Calculated properties

PBE predicts that Zr5Sn3Ge (No. 193) has a unit-cell volume of 389.2 Å³ and a number of formula units Z of 2.
PBEsol gives Ca3Zn2Ge4 (No. 12) a unit-cell volume of 371.2 Å³ and a number of atoms in the cell of 18.
r²SCAN+U gives Li3Co2FeO6 (No. 12) a unit-cell volume (24 atoms) of 193.4 Å³ and a volume per atom of 8.060 Å³.
r²SCAN gives La3CuO5 (No. 11) a unit-cell volume (18 atoms) of 324.2 Å³.
r²SCAN gives Rb2Zn2H4ClF (I4/mmm) a unit-cell volume (Z = 2) of 306.6 Å³.
r²SCAN+rVV10 gives SiO(SO3) (No. 14) a unit-cell volume (Z = 4) of 330.5 Å³.
r²SCAN predicts that Ta3BC3 (No. 44) has a unit-cell volume of 147.4 Å³, a number of atoms in the cell of 14 and a volume per atom of 10.53 Å³.
LDA predicts that In2GaSb3 (No. 156) has a unit-cell volume of 375.9 Å³ and a number of atoms in the cell of 12.
r²SCAN+rVV10 gives CsAg2TaS4 (Ama2) a unit-cell volume (Z = 4) of 900.5 Å³ and a volume per atom of 28.14 Å³.
PBEsol predicts that ordered MgS0.5Se0.5 (No. 115) has a unit-cell volume (4 atoms) of 97.14 Å³.
PET-OMAD-S+D3(BJ) (machine-learned potential) predicts that Cd5PbS4Se2 (No. 156) has a unit-cell volume of 317.8 Å³ and a number of formula units Z of 1.
HSE06 gives NaZn2AlTe4 (I-42m) a unit-cell volume (16 atoms) of 504.1 Å³.